DFT results

crystal & space group & theory & result \\
\hline
tetragonal CaLa2Ru & P4/mmm & PET-OMat-S (machine-learned potential) & cell volume V 129.5 Å³; number of atoms in the cell 4 \\
anatase TiO2 & I41/amd & PBEsol & cell volume (12 atoms) 136.2 Å³ \\
trigonal Cd2Zn2SSe3 & P3m1 & PBEsol & volume of the unit cell 194.5 Å³; number of formula units Z 1; volume per atom 24.32 Å³ \\
tetragonal LaTi2Ni & P4/mmm & PBEsol & conventional cell volume 72.30 Å³; number of formula units Z 1; volume per atom 18.08 Å³ \\
HgB2Te4 & I-4 & r2SCAN & conventional cell volume 366.7 Å³; number of formula units Z 2 \\
Nb & Im-3m & r2SCAN & volume of the conventional unit cell (2 atoms) 35.88 Å³ \\
Nb2GaC MAX phase & - & r2SCAN & unit cell volume 115.5 Å³; number of formula units Z 2 \\
Zr3NbO & Pm-3m & r2SCAN & conventional cell volume (Z = 1) 90.35 Å³ \\
AlGeP & P3m1 & PBEsol & volume of the conventional unit cell 127.8 Å³; number of atoms in the cell 6 \\
CsMnBrCl3 & R3 & r2SCAN+U+rVV10 & conventional cell volume (hexagonal axes, 54 atoms) 1649 Å³; volume per atom 30.53 Å³ \\
CdAl2SiO6 & R3 & MACE-MPA-0 (machine-learned potential) & conventional cell volume (hexagonal axes) 581.6 Å³; number of atoms in the cell 60; volume per atom 9.694 Å³ \\
orthorhombic Sr2ZnBi2 & Cmc21 & r2SCAN & cell volume 681.2 Å³; number of formula units Z 4 \\
tetragonal Ta2MnRu5B2 & P4/mbm & r2SCAN & cell volume V 254.4 Å³; number of formula units Z 2 \\
rhombohedral TaNSe & R-3m & optPBE-vdW & cell volume (hexagonal axes, 18 atoms) 311.6 Å³ \\
tetragonal BaBe2N2 & I4/mcm & r2SCAN & unit cell volume (Z = 4) 268.8 Å³; volume per atom 13.44 Å³ \\
monoclinic Fe2O(SO4)2 & C2/m & r2SCAN+U & cell volume (Z = 4) 621.4 Å³ \\
tetragonal Sc2HfCu & P4/mmm & HSE06 & volume of the unit cell (4 atoms) 82.27 Å³ \\
orthorhombic Pt2HfSi & Pnma & r2SCAN & unit cell volume 255.8 Å³; number of formula units Z 4; volume per atom 15.99 Å³ \\
rhombohedral Pb2Ge5SeTe6 & R3m & PBEsol & cell volume (hexagonal axes, 42 atoms) 1151 Å³ \\
tetragonal NaClF & I4/mmm & SevenNet-0 (machine-learned potential) & cell volume V (Z = 4) 223.1 Å³ \\
orthorhombic Cs2Cu2Br5I & Fmm2 & PET-OMat-S (machine-learned potential) & cell volume 1383 Å³; number of formula units Z 4 \\
orthorhombic Cs7LiPt4Br8Cl16 & Cmm2 & r2SCAN & unit cell volume 2308 Å³; number of formula units Z 2 \\
monoclinic Bi3As & Cm & PET-OMat-S (machine-learned potential) & unit cell volume 263.1 Å³; number of formula units Z 2 \\
trigonal Ta2Ti2CN & P3m1 & HSE06 & unit cell volume (6 atoms) 78.23 Å³ \\